Calculated properties

We ran DFT-r2SCAN on Ga3Li2SbO8 (R-3m, #166) and found that its E above hull is 20 meV atom⁻¹, its E_coh per atom is 4.67 eV per atom, its crystallographic density Dx is 5.32 g/cm3 and its formation energy per atom including spin-orbit coupling is -2.031 eV per atom.
When MnYGeO5 (P-1, #2) is calculated with r2SCAN+U, the E above hull is 18 meV atom⁻¹ and the crystallographic density Dx is 5.20 g/cm3.
We ran DFT-r2SCAN on Pt3B (Imm2, #44) and found that its Pt 5d contribution to N(EF) in states per eV per Pt atom is 0.40 and its B 2p contribution to N(EF) in states per eV per B atom is 0.16.
We ran r2SCAN+rVV10 with HSE06 band edges on antisite selenium on the arsenic sublattice (Se_As) in monoclinic As2Se3 (4e site, x = 0.37, y = 0.2, z = 0.76, in the growth limit that most favours the defect) and found that its formation energy with the Fermi level at midgap is 0.80 eV.